Calculated properties

compound, symmetry, theory, result
GeSi₂C₂Sn, Cm, DFT-PBEsol, unit cell volume 181.0 Å³; number of formula units Z 2
InP₄N₆, C2/m, DFT-r2SCAN, unit cell volume 696.1 Å³; number of atoms in the cell 44
BiIn, P4/nmm, DFT-PBEsol, unit cell volume 116.8 Å³; number of formula units Z 2
rocksalt HfC, -, PET-MAD-S 1.6 (machine-learned potential), volume of the unit cell (8 atoms) 99.99 Å³; volume per atom 12.50 Å³